First-principles data

SevenNet-0 (machine-learned potential) predicts that Ga$_{2}$MgSiO$_{6}$ (R3) has an energy of formation of -2.26 eV/atom. r2SCAN predicts that ErAsSe (Pnma) (at 300 K) has a median free path (heat carriers) of 17 nm, a median speed (heat carriers) of 2.0 km/s and a median lifetime (heat carriers) of 9.4 ps.